Computed values

Calculations on ScKH₃ (Pm3̄m, no. 221) with DFT (r2SCAN) yield a unit-cell volume of 69.70 Å³ and a number of atoms in the cell of 5. With DFT (PBE), we obtain for VBiCa₃O₇ (I4mm, no. 107) a unit cell volume of 345.7 Å³ and a number of formula units Z of 2. With DFT (r2SCAN), we obtain for Ga₄Au₄Ba₃ (Immm, no. 71) a unit cell volume of 568.0 Å³ and a number of atoms in the cell of 22. Calculations on InPt₂Fe (P4/mmm, no. 123) with SOGGA (remark: not the ground state) yield a unit cell volume (Z = 1) of 60.42 Å³. Calculations on Rh₂FeCuO₅ (P6̄m2, no. 187) with r2SCAN+U yield a conventional cell volume of 101.5 Å³ and a number of formula units Z of 1. With r2SCAN+rVV10, we obtain for CuRb₂Cs₃Sb₂ (R3̄m, no. 166) a volume of the conventional unit cell (hexagonal axes) of 978.7 Å³ and a number of atoms in the cell of 24. Calculations on T′-La2CuO4 (I4/mmm) with DFT (PBEsol) yield a unit cell volume (14 atoms) of 196.0 Å³. Calculations on Al₅AgNiRhCo₂ (Amm2, no. 38) with MACE-MPA-0 (machine-learned potential) yield a volume of the conventional unit cell (Z = 2) of 259.2 Å³ and a volume per atom of 12.96 Å³.